Simulation summary

According to r²SCAN, Al7Ni5Sc in Imm2, orthorhombic has an interband ε_2 at 3 eV of 14 and an interband ε_2 at 5 eV of 10. According to r²SCAN, the (110) surface of Tl2Ge2O7 in Imma (remark: may be polar) has a surface energy per unit area of 1.18 J m-2.